{"compound": "In2SnBr6", "space_group": "R3", "method": "r2SCAN+rVV10", "energy above the hull (EAH) [meV per atom]": 30, "cohesive energy of the solid [eV atom⁻¹]": 2.83, "density ρ [g/cm3]": 4.71, "formation enthalpy with spin-orbit coupling [eV atom⁻¹]": -0.858}
{"compound": "trigonal WMoSe₄", "space_group": "P3̄m1, No. 164", "method": "r2SCAN+rVV10", "modulus of elasticity in shear [GPa]": 36.5, "elastic modulus [GPa]": 88.5, "Poisson's ratio (μ)": 0.21, "density ρ [g/cm3]": 7.98, "K [GPa]": 38.9, "universal anisotropy index A^U": 4.2}
{"compound": "type-II clathrate germanium", "method": "r2SCAN+SOC", "remark": "The undoped crystal's own electrons and holes change the coefficient by 10 μV/K or more up to 10¹⁸ per cm³ at 900 K, and the second set's often at heavier doping and lower temperature too. Those values hang on the gap, and on giving electrons and holes the same relaxation time. r2SCAN usually makes a gap too narrow. In the DFT code and without spin-orbit coupling, HSE06 gives these bands a gap of 1.43 eV", "intrinsic carrier density at 600 K [cm^-3]": 2.9e+15, "intrinsic carrier density at 900 K [cm^-3]": 1.9e+17}
{"compound": "HfZrIr4Zn2", "space_group": "P4/mmm", "method": "DFT-r2SCAN", "Zr NQCC (absolute value) [MHz]": 0.716, "position of the highest-frequency peak in the zirconium NQR spectrum [MHz]": 0.215}
{"compound": "trigonal FrK₂Yb(PO₄)₂", "space_group": "P3̄m1, No. 164", "method": "DFT-r2SCAN", "local magnetic moment on Yb [Bohr magnetons]": 0.93}
{"compound": "black phosphorus", "system": "CB electrons", "method": "r2SCAN+SOC", "remark": "The undoped crystal's own electrons and holes change the coefficient by 10 μV/K or more up to 10¹⁹ per cm³ at 300 K, up to 10¹⁹ at 600 K and up to 10²⁰ at 900 K, and the second set's often at heavier doping and lower temperature too. Those values hang on the gap, and on giving electrons and holes the same relaxation time. r2SCAN can close a real gap. HSE06 gives these bands a gap of 0.41 eV", "(S²σ/τ)_max at T = 300 K [×10¹⁰ W/(m K² s)]": 13, "(S²σ/τ)_max at T = 600 K [×10¹⁰ W/(m K² s)]": 40, "(S²σ/τ)_max at T = 900 K [×10¹⁰ W/(m K² s)]": 72}
{"compound": "orthorhombic La₄CO₃", "space_group": "Cmmm, No. 65", "method": "r2SCAN+rVV10", "modulus of elasticity in shear [GPa]": 66, "elastic modulus [GPa]": 169}
{"compound": "rhombohedral Th₂Fe₁₇H₃", "space_group": "R3̄m, No. 166", "method": "DFT-r2SCAN", "free-carrier plasma frequency [eV]": 2.65, "rms band velocity at the Fermi level [×10⁵ m/s]": 2.58, "product of resistivity and mean free path [×10⁻¹⁶ Ω m²]": 23.6, "minimum plasma energy ħω_p [eV]": 2.48, "ωp,max [eV]": 2.96, "electrical resistivity times electron mean free path (ρ·λ) for transport along the best axis [×10⁻¹⁶ Ω m²]": 21.4}
{"compound": "monoclinic ScZr₅N₆", "space_group": "C2/m, No. 12", "method": "DFT-r2SCAN", "bulk modulus B [GPa]": 256}
{"compound": "Co20Si3B6", "space_group": "Fm-3m", "method": "DFT-r2SCAN", "largest atom-resolved magnetic moment [Bohr magnetons]": 1.49, "spontaneous magnetization [T]": 0.94, "absolute spin polarisation at the Fermi level [%]": 24, "magnetic energy difference ΔE = E_other − EFM (lowest-energy other order) [meV per magnetic atom]": 38}
{"compound": "monoclinic Pb₄Cd₂S₃Se₃", "space_group": "C2/m, No. 12", "system": "+2.25% [010] uniaxial strain, lateral dimensions fixed", "method": "PET-OMat-S (machine-learned potential)", "lowest ω_opt(Γ) (< 0 if imaginary) [cm-1]": -48.10}
{"compound": "La4Pd3Bi8", "space_group": "P-4m2", "method": "r2SCAN+rVV10", "D(EF) with spin-orbit interaction [per eV per atom]": 0.62}